Simulation summary

We ran DFT (PBE) on La₃Ta₂N₆ in I4/mmm and found that its total spin moment per formula unit is 0.00 μB.
When Ba₄Cr₆WO₁₆ in Fmm2 is calculated with DFT (r2SCAN), the total spin moment per formula unit is 0.00 μB.
When CsCl-type iron rhodium is calculated with DFT (r2SCAN), the total spin moment per formula unit is 4.37 μB.
When MnNiAl₂ in P4/mmm is calculated with DFT (PBEsol), the total spin moment per formula unit is 2.09 μB.
When Cs₃Mn₄Sb₂Cl₁₇ in P3̄m1 is calculated with r2SCAN+U+rVV10 (remark: the magnetic order is undecided), the total spin moment per formula unit is 20.00 μB.
When half-Heusler MgPtSb is calculated with DFT (r2SCAN), the total spin moment per formula unit is 0.00 μB.
We ran r2SCAN+rVV10 on PdIn₂Se₄ in P4/mcc and found that its total spin moment per formula unit is 0.00 μB.
We ran DFT (r2SCAN) on D019 Fe3Ge in P63/mmc and found that its total spin moment per formula unit is 7.6 μB.
We ran DFT (r2SCAN) on Pt₃In₃Sn₄ in Im3̄m and found that its total spin moment per formula unit is 0.00 μB.
We ran v2-sregTM on Co₂Ni₉As in P4/mmm (remark: another spin order may be lower) and found that its total spin moment per formula unit is 8.50 μB.
We ran r2SCAN+rVV10 on tetrapalladium sulfide in P4̄2₁c and found that its total spin moment per formula unit is 0.00 μB.
When CsLuSc₂Zr₂N₆ in P6₃/mmc is calculated with DFT (r2SCAN), the total spin moment per formula unit is 0.00 μB.